PET-MAD-S 1.6+D3(BJ) (machine-learned potential) predicts that tetragonal RbNaCdTe2 (I-4m2, tetragonal) has a unit cell volume of 334.7 Å³, a number of atoms in the cell of 10 and a volume per atom of 33.47 Å³.

MACE-MPA-0 (machine-learned potential) predicts that rhombohedral In2CoNiSb2 (R3m, rhombohedral) has a unit cell volume (hexagonal axes, Z = 3) of 365.9 Å³.

DFT-r2SCAN predicts that monoclinic Sc5Sb4S (C2/m, monoclinic) has a unit cell volume of 476.6 Å³ and a number of atoms in the cell of 20.

DFT-PBEsol gives hexagonal silver monochloride (AgCl) (P63mc, hexagonal) a unit cell volume (Z = 2) of 101.7 Å³.

PET-MAD-S 1.6 (machine-learned potential) predicts that Pb2Sn4ZnCdTe8 (Fmmm) has a unit cell volume of 2008 Å³, a number of formula units Z of 4 and a volume per atom of 31.37 Å³.

DFT-PBEsol predicts that orthorhombic InGaAl3As5 (Imm2, orthorhombic) has a unit cell volume of 475.8 Å³ and a number of formula units Z of 2.

r2SCAN+D3(BJ) gives trigonal SnMo3S7Te (P3m1, trigonal) a unit cell volume of 237.4 Å³ and a number of formula units Z of 1.

DFT-r2SCAN gives GaGeS (R-3m) a unit cell volume (hexagonal axes, 18 atoms) of 411.7 Å³.

DFT-PBEsol predicts that trigonal CrRu4NbN6 (P-3m1, trigonal) has a unit cell volume of 113.8 Å³ and a number of atoms in the cell of 12.

DFT-r2SCAN predicts that orthorhombic Dy2ReC2 (Pnma, orthorhombic) has a unit cell volume of 329.2 Å³, a number of formula units Z of 4 and a volume per atom of 16.46 Å³.

DFT-r2SCAN predicts that tetragonal ScMoSi (P4/nmm, tetragonal) has a unit cell volume (Z = 2) of 103.4 Å³.

DFT-PBEsol predicts that orthorhombic La3Pb7 (Cmmm, orthorhombic) has a unit cell volume of 590.3 Å³, a number of formula units Z of 2 and a volume per atom of 29.51 Å³.

DFT-r2SCAN gives trigonal NbSi5CGe5 (P3m1, trigonal) a unit cell volume of 238.3 Å³ and a number of formula units Z of 1.

DFT-r2SCAN gives monoclinic HfW2ZrSi4 (Pm, monoclinic) a unit cell volume of 250.6 Å³ and a number of formula units Z of 2.

DFT-r2SCAN gives cubic strontium dinitrate (Sr(NO3)2) (Pa-3, cubic) a unit cell volume (Z = 4) of 468.7 Å³.

DFT-r2SCAN gives zinc-blende AlAs (F-43m) a unit cell volume (8 atoms) of 182.9 Å³ and a volume per atom of 22.87 Å³.

BLYP predicts that hexagonal ScOs2 (P63/mmc, hexagonal) has a unit cell volume (Z = 4) of 208.7 Å³.

r2SCAN+rVV10 gives Li7N2Br (R-3m) a unit cell volume (hexagonal axes) of 372.3 Å³ and a number of formula units Z of 3.

r2SCAN+D3(BJ) predicts that CuSnS3 (R-3) has a unit cell volume (hexagonal axes) of 621.8 Å³ and a number of atoms in the cell of 30.

DFT-PBE predicts that monoclinic RbBSe3 (P21/c, monoclinic) has a unit cell volume of 585.0 Å³ and a number of formula units Z of 4.

r2SCAN+rVV10 predicts that Ba4NI2Cl3 (C2) has a unit cell volume (20 atoms) of 733.8 Å³.

r2SCAN+U gives Cs3Np2Cl9 (R-3c) a unit cell volume (hexagonal axes) of 2882 Å³, a number of atoms in the cell of 84 and a volume per atom of 34.31 Å³.

PET-MAD-S 1.6 (machine-learned potential) predicts that Ti2TaMoSi4 (Pmm2) has a unit cell volume (8 atoms) of 118.4 Å³ and a volume per atom of 14.79 Å³.

DFT (LDA) predicts that cubic GaAlSb2 (F-43m, cubic) has a unit cell volume (64 atoms) of 1812 Å³.

DFT-PBE predicts that tetragonal Y2Ir3PtGa4 (P-4m2, tetragonal) has a unit cell volume of 183.5 Å³ and a number of atoms in the cell of 10.

DFT-r2SCAN predicts that B2 ruthenium monoaluminide has a unit cell volume of 26.53 Å³ and a number of formula units Z of 1.

CHGNet 0.3.0 (machine-learned potential) predicts that TaInS2 (P-6m2) has a unit cell volume of 86.43 Å³ and a number of formula units Z of 1.

HSE06+D3 gives monoclinic W10O29 (P2/m, monoclinic) a unit cell volume (78 atoms) of 1055 Å³.

DFT-r2SCAN gives tetragonal LaRuIrP2 (I-4m2, tetragonal) a unit cell volume of 180.3 Å³ and a number of formula units Z of 2.

DFT-HSE06 predicts that orthorhombic YCu3Ga2 (Cmmm, orthorhombic) has a unit cell volume of 190.2 Å³ and a number of formula units Z of 2.

DFT-r2SCAN gives orthorhombic BaNi2F6 (Pnma, orthorhombic) a unit cell volume of 498.2 Å³ and a number of atoms in the cell of 36.

SevenNet-0+D3(BJ) (machine-learned potential) gives monoclinic barium tellurite (BaTeO3) (P21/m, monoclinic) a unit cell volume (Z = 2) of 188.3 Å³.